Calculated properties

Task: estimate the DFT (r2SCAN) result for monoclinic La₃Ag₃Zn (No. 12).
Answer: hull distance 26 meV/atom, atomization energy per atom 3.40 eV per atom, DOS at the Fermi level 0.87 per eV per atom, Sommerfeld parameter γ from the bare DOS at E_F 14.35 mJ/(mol K²) and theoretical density 7.17 g/cm^3

Q: What does r2SCAN+rVV10 give for tetragonal Sr₁₁Sb₁₀ (No. 139)?
A: The hull distance is 14 meV/atom, the atomization energy per atom is 3.54 eV per atom, the DOS at the Fermi level is 0.31 per eV per atom, the Sommerfeld parameter γ from the bare DOS at E_F is 15.1 mJ/(mol K²), the theoretical density is 5.08 g/cm^3 and the spin-orbit-corrected formation energy per atom is -1.188 eV per atom.

Task: estimate the DFT (r2SCAN) result for HfPt9Al2 (P4/mmm).
Answer: hull distance 3 meV/atom, atomization energy per atom 6.26 eV per atom, DOS at the Fermi level 0.53 per eV per atom, Sommerfeld parameter γ from the bare DOS at E_F 15.1 mJ/(mol K²), theoretical density 18.13 g/cm^3 and spin-orbit-corrected formation energy per atom -0.848 eV per atom

Q: What does DFT (r2SCAN) give for orthorhombic Sc₂PtAuGa₄ (No. 38)?
A: The hull distance is 0.0 meV/atom, the atomization energy per atom is 4.36 eV per atom, the DOS at the Fermi level is 0.24 per eV per atom, the Sommerfeld parameter γ from the bare DOS at E_F is 4.48 mJ/(mol K²), the theoretical density is 9.21 g/cm^3 and the spin-orbit-corrected formation energy per atom is -0.806 eV per atom.

Task: estimate the DFT (r2SCAN) result for Ba2InO4 (I4/mmm).
Answer: hull distance 64 meV/atom, atomization energy per atom 4.83 eV per atom, DOS at the Fermi level 0.36 per eV per atom, Sommerfeld parameter γ from the bare DOS at E_F 5.95 mJ/(mol K²) and theoretical density 6.35 g/cm^3

Q: What does DFT (r2SCAN) give for tetragonal LiPt₄CdP (No. 123)?
A: The hull distance is 53 meV/atom, the atomization energy per atom is 4.62 eV per atom, the DOS at the Fermi level is 0.27 per eV per atom, the Sommerfeld parameter γ from the bare DOS at E_F is 4.48 mJ/(mol K²), the theoretical density is 14.35 g/cm^3 and the spin-orbit-corrected formation energy per atom is -0.480 eV per atom.

Q: What does DFT (r2SCAN) give for orthorhombic Sr₃Ag₂Sn (No. 65)?
A: The hull distance is 98 meV/atom, the atomization energy per atom is 2.82 eV per atom, the DOS at the Fermi level is 0.34 per eV per atom, the Sommerfeld parameter γ from the bare DOS at E_F is 4.80 mJ/(mol K²), the theoretical density is 5.36 g/cm^3 and the spin-orbit-corrected formation energy per atom is -0.421 eV per atom.

Q: What does DFT (r2SCAN) give for Li3CdF6 (R3)?
A: The hull distance is 90 meV/atom, the atomization energy per atom is 3.67 eV per atom, the DOS at the Fermi level is 0.70 per eV per atom, the Sommerfeld parameter γ from the bare DOS at E_F is 16.6 mJ/(mol K²) and the theoretical density is 3.88 g/cm^3.

Task: estimate the DFT (r2SCAN) result for La8RuRh5 (I-4).
Answer: hull distance 22 meV/atom, atomization energy per atom 5.28 eV per atom, DOS at the Fermi level 0.49 per eV per atom, Sommerfeld parameter γ from the bare DOS at E_F 16.1 mJ/(mol K²) and theoretical density 7.93 g/cm^3

Q: What does DFT (r2SCAN) give for tetragonal FePd₉Ag₂ (No. 123)?
A: The hull distance is 24 meV/atom, the atomization energy per atom is 4.02 eV per atom, the DOS at the Fermi level is 0.84 per eV per atom, the Sommerfeld parameter γ from the bare DOS at E_F is 23.6 mJ/(mol K²) and the theoretical density is 11.26 g/cm^3.

Q: What does DFT (r2SCAN) give for tetragonal Sc₂RhGa (No. 123)?
A: The hull distance is 45 meV/atom, the atomization energy per atom is 4.92 eV per atom, the DOS at the Fermi level is 0.51 per eV per atom, the Sommerfeld parameter γ from the bare DOS at E_F is 4.80 mJ/(mol K²) and the theoretical density is 6.20 g/cm^3.

Task: estimate the DFT (r2SCAN) result for tetragonal ZrV (No. 129).
Answer: hull distance 70 meV/atom, atomization energy per atom 5.11 eV per atom, DOS at the Fermi level 0.93 per eV per atom, Sommerfeld parameter γ from the bare DOS at E_F 4.38 mJ/(mol K²) and theoretical density 6.16 g/cm^3

Task: estimate the DFT (r2SCAN) result for orthorhombic BaCa₂Pt₂ (No. 36).
Answer: hull distance 51 meV/atom, atomization energy per atom 4.34 eV per atom, DOS at the Fermi level 0.29 per eV per atom, Sommerfeld parameter γ from the bare DOS at E_F 3.40 mJ/(mol K²), theoretical density 7.16 g/cm^3 and spin-orbit-corrected formation energy per atom -0.778 eV per atom

Q: What does DFT (r2SCAN) give for Hf6InSb2 (P-62m)?
A: The hull distance is 49 meV/atom, the atomization energy per atom is 5.47 eV per atom, the DOS at the Fermi level is 0.30 per eV per atom, the Sommerfeld parameter γ from the bare DOS at E_F is 6.39 mJ/(mol K²), the theoretical density is 11.99 g/cm^3 and the spin-orbit-corrected formation energy per atom is -0.395 eV per atom.

Q: What does DFT (r2SCAN) give for Er2Au (Pnma) (remark: 4f levels left out)?
A: The hull distance is 0.0 meV/atom, the DOS at the Fermi level is 0.79 per eV per atom, the Sommerfeld parameter γ from the bare DOS at E_F is 5.61 mJ/(mol K²), the theoretical density is 11.73 g/cm^3 and the spin-orbit-corrected formation energy per atom is -0.764 eV per atom.

Q: What does DFT (r2SCAN) give for monoclinic Ca₃Cu₂Sn₃ (No. 12)?
A: The hull distance is 94 meV/atom, the atomization energy per atom is 3.45 eV per atom, the DOS at the Fermi level is 0.32 per eV per atom, the Sommerfeld parameter γ from the bare DOS at E_F is 5.92 mJ/(mol K²), the theoretical density is 5.17 g/cm^3 and the spin-orbit-corrected formation energy per atom is -0.470 eV per atom.

Task: estimate the DFT (r2SCAN) result for cubic La₆In₂CO (No. 225).
Answer: hull distance 0.0 meV/atom, atomization energy per atom 4.96 eV per atom, DOS at the Fermi level 0.45 per eV per atom, Sommerfeld parameter γ from the bare DOS at E_F 10.7 mJ/(mol K²) and theoretical density 6.56 g/cm^3

Task: estimate the DFT (r2SCAN) result for monoclinic Y₂Fe₂Sn₂C (No. 12).
Answer: hull distance 72 meV/atom, atomization energy per atom 4.95 eV per atom, DOS at the Fermi level 0.33 per eV per atom, Sommerfeld parameter γ from the bare DOS at E_F 5.46 mJ/(mol K²), theoretical density 6.67 g/cm^3 and spin-orbit-corrected formation energy per atom -0.417 eV per atom

Q: What does DFT (r2SCAN) give for tetragonal Ca₂PdAg (No. 123)?
A: The hull distance is 24 meV/atom, the atomization energy per atom is 3.27 eV per atom, the DOS at the Fermi level is 0.41 per eV per atom, the Sommerfeld parameter γ from the bare DOS at E_F is 3.92 mJ/(mol K²) and the theoretical density is 5.25 g/cm^3.

Q: What does DFT (r2SCAN) give for monoclinic Mn₅Fe₂ (No. 15)?
A: The hull distance is 81 meV/atom, the atomization energy per atom is 3.56 eV per atom, the DOS at the Fermi level is 0.54 per eV per atom, the Sommerfeld parameter γ from the bare DOS at E_F is 8.96 mJ/(mol K²) and the theoretical density is 6.88 g/cm^3.

Task: estimate the DFT (r2SCAN) result for monoclinic Mg₃Ag₄Ga₂ (No. 12).
Answer: hull distance 30 meV/atom, atomization energy per atom 2.60 eV per atom, DOS at the Fermi level 0.27 per eV per atom, Sommerfeld parameter γ from the bare DOS at E_F 5.67 mJ/(mol K²) and theoretical density 6.59 g/cm^3

Task: estimate the DFT (r2SCAN) result for tetragonal Sc₄OsHg₃ (No. 123).
Answer: hull distance 6 meV/atom, atomization energy per atom 3.72 eV per atom, DOS at the Fermi level 0.64 per eV per atom, Sommerfeld parameter γ from the bare DOS at E_F 12.08 mJ/(mol K²), theoretical density 10.06 g/cm^3 and spin-orbit-corrected formation energy per atom -0.571 eV per atom

Q: What does DFT (r2SCAN) give for orthorhombic Zr₆ZnC₄ (No. 63)?
A: The hull distance is 9 meV/atom, the atomization energy per atom is 6.85 eV per atom, the DOS at the Fermi level is 0.39 per eV per atom, the Sommerfeld parameter γ from the bare DOS at E_F is 10.2 mJ/(mol K²) and the theoretical density is 6.56 g/cm^3.

Task: estimate the DFT (r2SCAN) result for Mg3Ag4In2Ga2 (P-3m1).
Answer: hull distance 62 meV/atom, atomization energy per atom 2.56 eV per atom, DOS at the Fermi level 0.33 per eV per atom, Sommerfeld parameter γ from the bare DOS at E_F 8.6 mJ/(mol K²) and theoretical density 6.56 g/cm^3

Task: estimate the DFT (r2SCAN) result for rhombohedral YMgPd₄In₂ (No. 166).
Answer: hull distance 18 meV/atom, atomization energy per atom 4.15 eV per atom, DOS at the Fermi level 0.32 per eV per atom, Sommerfeld parameter γ from the bare DOS at E_F 5.92 mJ/(mol K²) and theoretical density 8.88 g/cm^3

Task: estimate the r2SCAN+rVV10 result for Ba2GaAsN (P21/m).
Answer: hull distance 100 meV/atom, atomization energy per atom 4.01 eV per atom, DOS at the Fermi level 0.38 per eV per atom, Sommerfeld parameter γ from the bare DOS at E_F 4.45 mJ/(mol K²) and theoretical density 5.54 g/cm^3

Task: estimate the DFT (r2SCAN) result for tetragonal YNbGa (No. 129).
Answer: hull distance 33 meV/atom, atomization energy per atom 4.94 eV per atom, DOS at the Fermi level 0.41 per eV per atom, Sommerfeld parameter γ from the bare DOS at E_F 2.88 mJ/(mol K²) and theoretical density 6.37 g/cm^3

Q: What does DFT (r2SCAN) give for cubic Fe₂PtGa (No. 216)?
A: The hull distance is 48 meV/atom, the atomization energy per atom is 4.78 eV per atom, the DOS at the Fermi level is 0.46 per eV per atom, the Sommerfeld parameter γ from the bare DOS at E_F is 4.32 mJ/(mol K²), the theoretical density is 11.79 g/cm^3 and the spin-orbit-corrected formation energy per atom is -0.306 eV per atom.

Q: What does DFT (r2SCAN) give for Cs2RbAg2F7 (I4/mmm)?
A: The hull distance is 8 meV/atom, the atomization energy per atom is 3.38 eV per atom, the DOS at the Fermi level is 0.21 per eV per atom, the Sommerfeld parameter γ from the bare DOS at E_F is 6.0 mJ/(mol K²) and the theoretical density is 5.16 g/cm^3.

Task: estimate the DFT (r2SCAN) result for orthorhombic Ba₄Zn₃Ga (No. 25).
Answer: hull distance 3 meV/atom, atomization energy per atom 2.19 eV per atom, DOS at the Fermi level 0.65 per eV per atom, Sommerfeld parameter γ from the bare DOS at E_F 12.16 mJ/(mol K²) and theoretical density 4.89 g/cm^3

Task: estimate the DFT (r2SCAN) result for orthorhombic Sc₂Ag (No. 62).
Answer: hull distance 0.0 meV/atom, atomization energy per atom 3.84 eV per atom, DOS at the Fermi level 0.72 per eV per atom, Sommerfeld parameter γ from the bare DOS at E_F 5.10 mJ/(mol K²) and theoretical density 5.04 g/cm^3

Task: estimate the DFT (r2SCAN) result for tetragonal La₁₂ZrIn₃ (No. 123).
Answer: hull distance 52 meV/atom, atomization energy per atom 4.00 eV per atom, DOS at the Fermi level 1.21 per eV per atom, Sommerfeld parameter γ from the bare DOS at E_F 45.4 mJ/(mol K²) and theoretical density 6.65 g/cm^3